DFT results

DFT-r2SCAN predicts that Sc8P3S4 (space group C2/m) has a d_NN(Sc–P) of 2.57 Å and a d_NN(Sc–S) of 2.57 Å. DFT-r2SCAN predicts that Bi2O3 (space group R3m) has a density ρ of 6.19 g/cm^3, a decomposition energy (negative if stable) of 326 meV per atom and a cohesive energy (E_coh) of 3.58 eV/atom. Measurements on Bi2O3 (P21/c) find a cohesive energy of 1735.6 kJ/mol, or 3.5977 eV per atom (298 K, enthalpy of atomisation at 298.15 K). Measurements on Bi2O3 (α (bismite), P21/c) find a density of 9.371 g/cm³ (298 K, X-ray density). r2SCAN+rVV10 predicts that C9H4N3OSTl (space group P21/c) has a hole effective mass m_h* normal to the (001) plane of 11 mₑ and a m_h* along b of 13 mₑ. r2SCAN+rVV10 predicts that CH2N4O (space group P41212) has an incompressibility of 15 GPa. optB88-vdW predicts that a (110)-oriented TlPS3 surface (space group Immm) (5.1 Å thick layer) has an E_vac − E_VBM of 5.84 eV. r2SCAN with the coupling to phonons predicts that AlGeO2 (space group R-3m) has an electronic heat capacity coefficient calculated with r2SCAN, after any correction for spin-orbit interaction of 1.45 mJ/(mol K²). DFT-r2SCAN gives the (110) surface of double perovskite Ba2MgWO6 (space group Fm-3m) (ending in 2 O over Ba2MgWO2, from the bulk band edges) an E_vac − E_VBM of 6.22 eV. DFT-HSE06 predicts that Fr3HI2 (space group P-3m1) has a mean atomic volume of 53.5 Å3/atom.